Simulation summary

L12 Ir$_{3}$Ti (Pm$\bar{3}$m, cubic), iridium-site tungsten, x_W = 8.33% by DFT-HSE06 → density of electronic states g(E) within roughly 0.4 eV on either side of the Fermi level 0.384 states/eV per atom